We ran PET-OMAD-S (machine-learned potential) on Mo<sub>3</sub>V<sub>2</sub>W<sub>2</sub> [C2/m] (-2.25% biaxial strain in the (001) plane) and found that its average volume per atom is 14.4 Å3/atom.